Sr2CoTiO6 (P4/mmm) was studied in r2SCAN+U, where its ratio of absorption cross-section to particle volume for a small sphere suspended in water at wavelengths of 400 to 700 nm equals 20 μm²/μm³ and its ratio of absorption cross-section to particle volume for a small sphere suspended in water at wavelengths of 700 to 1350 nm equals 6.3 μm²/μm³.
Within r2SCAN+U, RbLaPuCl6 (P-31c) is found to have a saturation magnetic polarisation J_s of 0.21 T.
Within r2SCAN meta-GGA, Ag2HgSiSeS3 (Cm) is found to have a ΔE_f of -0.39 eV atom⁻¹.
Within SevenNet-0 (machine-learned potential), Ta3W2V (P4/mmm) is found to have a softest optical mode frequency at q = 0 (negative if unstable) of 59.94 cm-1.
Within r2SCAN with HSE06 band edges, a Pt dopant on an Al site (Pt(Al)) in wurtzite AlN (P63mc) is found to have a (3+/2+) defect level above the top of the valence band of 0.17 eV, a (3+/2+) defect level below the bottom of the conduction band of 5.43 eV, a (2+/+) defect level above the top of the valence band of 0.87 eV, a (2+/+) defect level below the bottom of the conduction band of 4.73 eV, a (+/0) defect level above the top of the valence band of 1.83 eV and a (+/0) defect level below the bottom of the conduction band of 3.77 eV.
Within r2SCAN meta-GGA, Tl4AcNp3O12 (Im-3m) is found to have a closest Np–O contact distance of 1.95 Å, a closest Ac–O contact distance of 2.44 Å and a closest Tl–O contact distance of 3.11 Å.
Within r2SCAN meta-GGA, LaZnGa2Al (I-4m2) is found to have an ε′(633 nm) of 1.6 and an ε″(633 nm) of 25.
The (001) surface plane of AgCd2GaSe4 (I-42m) was studied in r2SCAN+rVV10, where its surface formation energy equals 0.55 J/m^2.
La2ZrN2Te2 (I4/mmm) was studied in r2SCAN meta-GGA, where its 5d-projected electron count per La site in the occupied bands equals 1.6, its centre of gravity of the occupied La 5d states with respect to the top of the valence band equals -2.77 eV, its 4f-projected electron count per La site in the occupied bands equals 0.2, its centre of gravity of the occupied La 4f states with respect to the top of the valence band equals -1.75 eV, its 4d-projected electron count per Zr site in the occupied bands equals 2.2 and its centre of gravity of the occupied Zr 4d states with respect to the top of the valence band equals -3.16 eV.
Within r2SCAN meta-GGA, NiCu3 (C2/m) is found to have a stiffness coefficient c46 of 27.0 GPa.
The (110) surface plane of Sr7In3N2 (Cmmm) was studied in r2SCAN meta-GGA, where its surface formation energy equals 0.61 J/m^2.
In2Ti2O7 (C2/m) was studied in r2SCAN shifted to the HSE06 gap, where its RI (long-wavelength limit) equals 1.98, its electronic dielectric constant equals 3.91, its RI at 589 nm equals 2.02, its Δn(λ → ∞) equals 0.058, its birefringence (λ = 589 nm) equals 0.066 and its Abbe's number equals 29.
Mn2CoAl (F-43m) was studied in r2SCAN+DMFT at 600 K with a fixed double counting (remark: sensitive to the assumed scattering), where its thermoelectric power factor S²σ of the paramagnetic phase at 600 K from DMFT equals 0.8 μW/(cm K²).
Within r2SCAN+rVV10, F-43m GaSb(100) on F-43m AlSb(100), fit 2 is found to have a minimum film–substrate interatomic distance of 2.65 Å.
Al vacancy in AgHg2AlTe4 (I-42m) was studied in r2SCAN+rVV10 with HSE06 band edges, where its (+/0) defect level above the top of the valence band equals 0.18 eV, its (+/0) defect level below the bottom of the conduction band equals 0.78 eV, its (0/-) defect level above the top of the valence band equals 0.24 eV, its (0/-) defect level below the bottom of the conduction band equals 0.73 eV, its (-/2-) defect level above the top of the valence band equals 0.38 eV and its (-/2-) defect level below the bottom of the conduction band equals 0.58 eV.
CsV2SbO8 (P21/c) was studied in r2SCAN meta-GGA, where its energy above the hull (EAH) equals 8 meV/atom, its cohesive energy (E_coh) equals 5.20 eV atom⁻¹, its volumetric mass density equals 4.08 g cm⁻³ and its formation enthalpy with spin-orbit coupling equals -2.260 eV atom⁻¹.
Within r2SCAN meta-GGA, Sc4CoSn (C2/c) is found to have a max. atomic-sphere spin moment m_s of 0.43 Bohr magnetons.
Within r2SCAN+U, Mn2NbV3O12 (P1) is found to have an energy separation to the next valence band of the same spin of 0.09 eV.
NaCo(CO3)(PO4) (P21) was studied in r2SCAN+U, where its mean atoms-in-molecules (AIM) charge on Na equals 0.91 e, its mean atoms-in-molecules (AIM) charge on Co equals 1.74 e, its mean atoms-in-molecules (AIM) charge on C equals 2.38 e, its mean atoms-in-molecules (AIM) charge on P equals 3.87 e and its mean atoms-in-molecules (AIM) charge on O equals -1.27 e.
Within r2SCAN meta-GGA, Rb4MgCdPb2 (C2/m) (temperature: 300 K) is found to have a grain-interior phonon thermal conductivity parallel to a at 100 nm grain size of 0.37 W/mK, a grain-interior phonon thermal conductivity parallel to b at 100 nm grain size of 0.38 W/mK and a lattice thermal conductivity along the c axis within a single 100 nm grain of 0.50 W/mK.
The neutral P vacancy (V(P)) in CrP2 (C2/m) (P-rich chemical potentials, position 4i, (x, y, z) = (0.4, 0, 0.1)) was studied in r2SCAN meta-GGA, where its defect formation energy equals 1.47 eV.
Within r2SCAN meta-GGA, ordered Hf0.75Zr0.25O2 (P1) is found to have a mean linear CTE at 300 K of 6.8 ×10⁻⁶ K⁻¹, a mean coefficient of linear thermal expansion from 300 to 1000 K of 8.0 ×10⁻⁶ K⁻¹, a fully quasi-harmonic thermal expansion coefficient at 300 K of 7.1 ×10⁻⁶ K⁻¹, a mean Gruneisen coefficient γ(300 K) of 1.55, a rate of pressure rise with temperature at constant volume at 300 K of 4.3 MPa/K and a ZPE-induced relative change in equilibrium volume of 0.63 % of volume.
Within r2SCAN meta-GGA, Sm3MnGaS7 (P63) is found to have a stiffness coefficient c11 of 112 GPa, a stiffness coefficient c12 of 35.3 GPa, a stiffness coefficient c13 of 47.3 GPa, a stiffness coefficient c33 of 84.5 GPa and a stiffness coefficient c44 of 41.0 GPa.
RhPdIn2 (P4/mmm) was studied in r2SCAN meta-GGA, where its ratio of absorption cross-section to particle volume for a small sphere suspended in water at wavelengths of 400 to 700 nm equals 23 μm²/μm³ and its ratio of absorption cross-section to particle volume for a small sphere suspended in water at wavelengths of 700 to 1350 nm equals 8.1 μm²/μm³.
CdZn2Se3 (Cc) was studied in r2SCAN and r2SCAN+rVV10, where its refractive index for light polarized at θ = 33° from z and φ = 180° from x equals 2.534, its n (E ∥ b) equals 2.547 and its refractive index for light polarized at θ = 57° from z and φ = 0° from x equals 2.548.
MnNbRhSe4 (Cm) was studied in r2SCAN meta-GGA, where its ρλ product along the least favorable axis equals 136 ×10⁻¹⁶ Ω m².
Within HSE06 hybrid DFT, the Cl–La complex (Cl(O)–La(Zr)) in m-ZrO2 is found to have an E_b (isolated defects minus complex) for Fermi energy at mid-gap of 0.66 eV, an E_b (isolated defects minus complex) for Fermi energy at the conduction band edge of 0.50 eV and an E_b (isolated defects minus complex) for neutral pair from neutral constituents of 4.78 eV.
Within r2SCAN meta-GGA, Sr2Zn2In (C2/c) is found to have a modulus of rigidity (G) of 22.9 GPa, an elastic modulus of 56.8 GPa, a Poisson's ratio of 0.24, a volumetric mass density of 5.07 g cm⁻³, a hydrostatic bulk modulus of 36.3 GPa and a universal elastic anisotropy index of 0.12.
Within r2SCAN meta-GGA, β-NaHSO4 is found to have a highest polar longitudinal optical phonon frequency of 3235 cm-1.
Within AM05, pyrite-type MgO2 (under biaxial strain of -3% in the (001) plane) is found to have a volume of 9.3 Å³ per atom.
ordered Sr0.75Ca0.25Br2 (I4/mmm) was studied in DFT (PBEsol), where its C33 equals 67.00 GPa, its C44 equals 5.42 GPa, its Poisson's ratio ν_H in the Hill approximation equals 0.355, its isotropic aggregate V_P equals 3.358 km/s, its transverse elastic wave velocity in the polycrystal equals 1.590 km/s and its Θ_D (elastic) equals 168.4 K.
La7In (Fm-3m) was studied in HISS, where its B_0 equals 28 GPa.